Calculated properties

Crystal & Symmetry & Case & Method & Remark & Result \\
\hline
CoS2 (100) contact to SiS2 (010) & - & - & r²SCAN+rVV10 with HSE06 band edges & this method failed a lab check: a barrier's change between two metals on one substrate & barrier height ΦBn 1.33 eV; barrier height ΦBp 2.55 eV \\
Cd2ZnS3 (cadmium zinc sulfide) & Imm2 & Cd monovacancy & HSE06 & further charges may be stable & charge-state transition level (0/2+) referenced to the VBM 0.82 eV; charge-state transition level (0/2+) under the CBM 1.55 eV; charge-state transition level (2-/0) referenced to the VBM 1.03 eV; charge-state transition level (2-/0) under the CBM 1.34 eV \\
Mn3Co5 intermetallic & Cmmm & - & r2SCAN & - & electronic DOS at the Fermi energy 0.41 per eV per atom \\
MnFe3Pt12 intermetallic & Im-3m & - & r2SCAN & not the ground state & density ρ 18.01 g cm⁻³; mean nearest-neighbour (NN) spacing 2.741 Å; length of lattice vector a 7.790 Å; average distance from the Fe site to its 12 nearest neighbors 2.749 Å \\
Na2GeSe3 & P2_1/c & - & r²SCAN+rVV10 & - & bulk modulus divided by modulus of rigidity 1.94; vl 2.96 km/s; shear sound velocity 1.64 km/s; average sound velocity 1.83 km/s; Debye temperature θD 184 K; minimum lattice thermal conductivity 0.40 W/m·K \\
CeCdPO & R-3m & at the lattice parameters of CeZnPO & PBEsol & - & theoretical energy band gap 0.00 eV \\
ordered YMg0.5Zn1.5Ga2 & P-4m2 & - & r2SCAN & - & reflectivity at 450 nm 55 %; reflectivity at 550 nm 59 %; reflectivity at 633 nm 61 %; reflectivity at 650 nm 61 % \\
Ba3Pd2Au2Ge4 & Immm & - & r2SCAN & - & formation energy per atom -0.72 eV atom⁻¹ \\